Computed values

Crystal, Space group, System, Method, Remark, Result
As1 Ca1 Mg1 Sb1 Sr1, "Cmc21, #36", Sb vacancy defect, r²SCAN+rVV10 with HSE06 band edges, -, "zero-phonon line for electron capture in charge state +2 1.11 eV; Franck-Condon shift dFC for capture of an electron by a center of charge +2 0.32 eV; ⟨ħω⟩ (e⁻ capture, initial q = +2) 22 meV; lower-bound estimate of the Huang–Rhys parameter S for electron trapping in charge state +2 14.3; classical barrier for nonradiative electron capture in the +2 charge state 0.49 eV; luminescence band maximum for radiative capture of an electron by the defect with charge +2 0.79 eV"
Li2CdZrF8, I-4, -, r²SCAN + spin-orbit coupling, -, spin splitting of the valence band 16 meV; CB spin splitting 0.00 meV
potassium hexafluoroniobate (KNbF6), "P42/mcm, #132", mobile holes (h⁺), HSE06 + spin-orbit coupling, "The holes are so heavy that they may hop rather than move in bands, which the calculation assumes", peak τ-scaled power factor σS²/τ at 300 K 7.6 ×10¹⁰ W/(m K² s)
C3 Ga4, "R-3m, #166", "+1.6% biaxial strain in (0001), no Poisson relaxation", r²SCAN, -, "strain energy per atom 8.339 meV per atom; average in-plane normal stress (+ tensile, − compressive) 6.514 GPa"
iridium pernitride (IrN2), "P21/c, #14", -, r²SCAN + spin-orbit coupling, "The undoped crystal's own electrons and holes change the coefficient by 10 μV/K or more up to 10¹⁹ per cm³ at 600 K and up to 10²⁰ at 900 K, and the second set's often at heavier doping and lower temperature too. Those values hang on the gap, and on giving electrons and holes the same relaxation time. r2SCAN usually makes a gap too narrow. HSE06 gives these bands a gap of 1.10 eV", Seebeck coefficient S of the undoped material at 300 K 402 μV K⁻¹; Seebeck coefficient S of the undoped material at 600 K 258 μV K⁻¹; Seebeck coefficient S of the undoped material at 900 K 197 μV K⁻¹
Ag5HgCl12, P-1, -, r²SCAN+rVV10 shifted to the HSE06 gap, -, refractive index n (λ → ∞) 2.41; high-frequency dielectric constant ε∞ 5.79; refractive index at 589 nm 2.09; long-wavelength Δn 0.852; birefringence at 589 nm 0.913; photon energy at which the direct absorption coefficient reaches 1 μm⁻¹ 1.46 eV
barium nitride hydride (Ba2NH), "R-3m, #166", -, r²SCAN, -, average QTAIM atomic volume of Ba 29.0 Å3; average QTAIM atomic volume of N 20.6 Å3; average QTAIM atomic volume of H 17.4 Å3
Au2 La5 O2, "Fmmm, #69", -, r²SCAN+rVV10, -, rigidity modulus 21.5 GPa; modulus of elasticity 58.8 GPa; Poisson ratio 0.36; density 7.87 g/cm³; bulk modulus (K) 72.2 GPa; A^U 0.14
Ba1 La2 Se3, "P-3m1, #164", "(10-10) surface, 7.5-Å-thick slab", HSE12, -, electron work function 3.36 eV
Ag4 Pb1 Pd5 Ti2, "P4/mmm, #123", -, r²SCAN, -, rigidity modulus 40 GPa; modulus of elasticity 108 GPa
Ba1 Cu1 Ga3, "Cmcm, #63", -, r²SCAN, -, worst-axis resistivity scaling figure of merit ρ0 × λ 19.9 ×10⁻¹⁶ Ω m²
Fe1 Ir1 Pd1 Rh1, "P4mm, #99", -, r²SCAN, -, n(Pd 4d) per atom summed over filled states 9.3; centre of gravity of the occupied Pd 4d states with respect to the Fermi energy -3.22 eV
Ca3 Mo1 O6, "R3, #146", -, r²SCAN, without LO-TO splitting, maximum zone-center phonon frequency (no LO-TO splitting) 774 cm⁻¹
PuF3, P63/mmc, +2.4% uniaxial strain along [11-20], DFT-LDA, -, magnetic moment 1.25 μ_B/atom
Cd6Se5Te, P31m, -, GGA-PBEsol, -, me* 0.05 m0
Hf1 La2 O5, "Pnma, #62", -, HSE, -, theoretical minimum direct energy gap 5.29 eV; theoretical band-gap energy (incl. SOC) 5.28 eV
Cs4Cd3F10, I4/mmm, -, r²SCAN, -, electron effective mass mn* (density of states) 0.52 m0; effective density of states in the conduction band at 300 K 9.4e+18 per cm³; energy separation to the next conduction band 0.61 eV; hole effective mass 2.1 m0; hole density-of-states effective mass 8.3 m0; Nv at 300 K 6e+20 per cm³
Co6 Mg1 Y12, "Im-3, #204", -, r²SCAN, -, spin polarization at the Fermi level -7 %
CsPbIBr2, P4/mbm, -, r²SCAN shifted to the HSE06 gap + spin-orbit coupling, -, refractive index n (λ → ∞) 2.24; high-frequency dielectric constant ε∞ 5.03; refractive index at 589 nm 2.53; long-wavelength Δn 0.333; birefringence at 589 nm 0.647; photon energy at which the direct absorption coefficient reaches 1 μm⁻¹ 1.35 eV
Ag2HgSnS3Se, Cm, "+2% uniaxial strain along [010], other dimensions held", BEEF-vdW, -, lowest zone-centre optic mode frequency (negative when imaginary) 19.51 cm⁻¹
O12 W1 Y6, "R-3, #148", -, r²SCAN, -, average QTAIM atomic volume of Y 12.4 Å3; average QTAIM atomic volume of W 8.8 Å3; average QTAIM atomic volume of O 14.4 Å3
Cu1 Ni14 V1, "P4/mmm, #123", -, r²SCAN, -, magnetic moment 0.46 μ_B/atom
As4 Ba4 Hf1, "P42/nmc, #137", -, HSE, -, "theoretical minimum direct energy gap 1.39 eV; theoretical band-gap energy (incl. SOC) 1.28 eV; theoretical direct gap Eg,dir with spin-orbit coupling included 1.29 eV"
C3H8ClNO4, "P21/c, #14", -, r²SCAN+rVV10, -, energy above the hull (EAH) 662 meV per atom; cohesion energy 3.70 eV per atom; density 1.75 g/cm³